DFT results

We ran r2SCAN+rVV10 on C13H17N7O [P-1] and found that its E_hull is 176 meV/atom, its E_coh per atom is 4.75 eV per atom and its crystallographic density D_x is 1.43 g/cm3.
When C19H12ClN5O2S [P-1] is calculated with r2SCAN+rVV10, the E_hull is 327 meV/atom, the E_coh per atom is 5.22 eV per atom and the crystallographic density D_x is 1.63 g/cm3.
When BaF6KPd [Cm] is calculated with DFT (r2SCAN), the E_hull is 10 meV/atom, the E_coh per atom is 4.16 eV per atom and the crystallographic density D_x is 4.96 g/cm3.
When Tl2Co(SeO4)2·6H2O [P2_1/c] is calculated with r2SCAN+U, the E_hull is 0.0 meV/atom, the crystallographic density D_x is 4.01 g/cm3 and the E_form (SOC) is -1.058 eV per atom.
When SrMnGe [P4/nmm] is calculated with DFT (r2SCAN), the E_hull is 0.0 meV/atom, the E_coh per atom is 3.54 eV per atom and the crystallographic density D_x is 4.94 g/cm3.
We ran r2SCAN+U on MnB2S4O16 [P21/c] and found that its E_hull is 0.0 meV/atom and its crystallographic density D_x is 2.71 g/cm3.
We ran r2SCAN+rVV10 on Br6Cl2Na6Zn [Fm-3m] and found that its E_hull is 25 meV/atom, its E_coh per atom is 3.04 eV per atom and its crystallographic density D_x is 3.29 g/cm3.
When BiCd2O6Tl [P2_1/c] is calculated with DFT (r2SCAN), the E_hull is 21 meV/atom, the E_coh per atom is 3.39 eV per atom, the crystallographic density D_x is 9.04 g/cm3 and the E_form (SOC) is -0.977 eV per atom.
We ran r2SCAN+rVV10 on C18H18ClNOS [P-1] and found that its E_hull is 209 meV/atom, its E_coh per atom is 4.89 eV per atom and its crystallographic density D_x is 1.42 g/cm3.
We ran DFT (r2SCAN) on AtCa2KO6 [R3] and found that its E_hull is 39 meV/atom, its crystallographic density D_x is 4.48 g/cm3 and its E_form (SOC) is -1.692 eV per atom.
When Ac2NpS6Tl2 [C2/m] is calculated with r2SCAN+rVV10, the E_hull is 122 meV/atom, the E_coh per atom is 4.97 eV per atom, the crystallographic density D_x is 6.19 g/cm3 and the E_form (SOC) is -1.683 eV per atom.
We ran DFT (r2SCAN) on La2LiO6Ta [P2_1/c] and found that its E_hull is 3 meV/atom, its E_coh per atom is 6.84 eV per atom, its crystallographic density D_x is 7.21 g/cm3 and its E_form (SOC) is -3.394 eV per atom.
We ran r2SCAN+rVV10 on C4H14F4N2O2V [P-1] and found that its E_hull is 85 meV/atom, its E_coh per atom is 4.21 eV per atom and its crystallographic density D_x is 2.04 g/cm3.
When BaCu2F8Pb [I422] is calculated with DFT (r2SCAN), the E_hull is 14 meV/atom, the E_coh per atom is 4.25 eV per atom, the crystallographic density D_x is 5.57 g/cm3 and the E_form (SOC) is -2.578 eV per atom.
In experiments on O4SeTl2 (Pnma), the density is 6.875 g/cm³ (orthorhombic, 298 K) and the formation enthalpy is -151 kcal/mol (298 K). We ran DFT (r2SCAN) on β-K2SO4-type O4SeTl2 and found that its E_hull is 0.0 meV/atom, its E_coh per atom is 3.49 eV per atom, its crystallographic density D_x is 6.92 g/cm3 and its E_form (SOC) is -0.853 eV per atom.
Experimentally, F6PdZn (R-3) has a density of 4.9 g/cm³ (LiSbF6 type, X-ray). When F6PdZn [R-3] is calculated with DFT (r2SCAN), the E_hull is 0.0 meV/atom, the E_coh per atom is 3.26 eV per atom and the crystallographic density D_x is 4.91 g/cm3.
We ran r2SCAN+rVV10 on HRbSi [P2_1/m] and found that its E_hull is 41 meV/atom, its E_coh per atom is 2.82 eV per atom and its crystallographic density D_x is 2.68 g/cm3.
We ran r2SCAN+U on CuMn3Cr2(PO4)6 [P1] and found that its E_hull is 98 meV/atom and its crystallographic density D_x is 3.60 g/cm3.
When ordered Rb1.5Li0.5PaS3 [C2/m] is calculated with r2SCAN+rVV10, the E_hull is 15 meV/atom, the E_coh per atom is 4.78 eV per atom, the crystallographic density D_x is 4.59 g/cm3 and the E_form (SOC) is -1.756 eV per atom.
When C24H26N4O14 [P-1] is calculated with r2SCAN+rVV10, the E_hull is 277 meV/atom, the E_coh per atom is 4.88 eV per atom and the crystallographic density D_x is 1.57 g/cm3.
We ran DFT (r2SCAN) on NaLi2CeSb2 [P-3m1] and found that its E_hull is 0.0 meV/atom, its E_coh per atom is 3.18 eV per atom, its crystallographic density D_x is 4.79 g/cm3 and its E_form (SOC) is -0.968 eV per atom.
We ran r2SCAN+U on Br6GaPuTl2 [P2_1/c] and found that its E_hull is 59 meV/atom and its crystallographic density D_x is 5.64 g/cm3.
We ran r2SCAN+rVV10 on BeI6Li4 [Cc] and found that its E_hull is 11 meV/atom, its E_coh per atom is 2.89 eV per atom, its crystallographic density D_x is 3.80 g/cm3 and its E_form (SOC) is -1.143 eV per atom.
When Br6CdRbSn [P-31c] is calculated with r2SCAN+rVV10, the E_hull is 100 meV/atom, the E_coh per atom is 2.70 eV per atom, the crystallographic density D_x is 4.06 g/cm3 and the E_form (SOC) is -1.082 eV per atom.